(20-1)-oriented Sr2Co(BO3)2 surface [C2/m], O termination above B; r²SCAN+U; filled surface-state position with respect to the VB maximum: 0.28 eV; mean in-plane tensile surface stress: 2.1 N/m
(11-20)-oriented lanthanum(III) phosphate surface [P6222], half a layer of O termination above half a layer of O, half a layer of La2P2, half a layer of O, 2 O, half a layer of O and LaP; DFT-r2SCAN; filled surface-state position with respect to the VB maximum: 0.42 eV; depth of empty surface states below the conduction band minimum: 0.28 eV; mean in-plane tensile surface stress: 1.2 N/m
CsV3O6(SeO3)2 [P63], (10-10) surface, ending in 2 O over O; DFT-r2SCAN; filled surface-state position with respect to the VB maximum: 0.50 eV; depth of empty surface states below the conduction band minimum: 0.96 eV; mean in-plane tensile surface stress: 0.2 N/m
(010)-oriented Ba2Ta2O7 surface [Cmcm], 2 O termination above Ba; DFT-r2SCAN; filled surface-state position with respect to the VB maximum: 0.16 eV; mean in-plane tensile surface stress: 0.8 N/m
(100)-oriented NaDyNiWO6 surface [P21], O termination above O, O and Dy; r²SCAN+U (remark: 4f levels left out); filled surface-state position with respect to the VB maximum: 0.24 eV; depth of empty surface states below the conduction band minimum: 0.74 eV; mean in-plane tensile surface stress: 0.3 N/m
(100)-oriented Ba2TiS4 surface [Pnma], S (out of BaS) termination above Ba (out of BaS), Ba, 2 S, S, Ti, Ti, S, 2 S, Ba, BaS, BaS and Ba; r²SCAN+rVV10; filled surface-state position with respect to the VB maximum: 0.11 eV; mean in-plane tensile surface stress: 0.6 N/m
(010)-oriented BaY2Si2O7F2 surface [P-1], F termination above O; DFT-r2SCAN; filled surface-state position with respect to the VB maximum: 0.45 eV; depth of empty surface states below the conduction band minimum: 0.22 eV; mean in-plane tensile surface stress: 1.0 N/m
(100)-oriented MnSn2NbO8 surface [Cmmm], 2 O termination above MnSn2NbO4; r²SCAN+U; filled surface-state position with respect to the VB maximum: 0.47 eV; mean in-plane tensile surface stress: 0.2 N/m